Computed values

zinc-blende Si0.5Ge0.5, complex formed by a Si vacancy and a Sb dopant on a Si site (VSi–SbSi), ordered arrangement of the alloy atoms by HSE06 (remark: Sb_Si–v_Si(-2) can rearrange into a lower defect; Sb_Si–v_Si can rearrange into a lower defect; shallow levels aren't counted) => lowest stable charge -2 e
m-HfO2, complex formed by a Si dopant on a Hf site and an In dopant on a Hf site (SiHf–InHf) by HSE06 (remark: some electrons of In_Hf–Si_Hf(-3) may be the host's own; shallow levels aren't counted) => lowest stable charge -3 e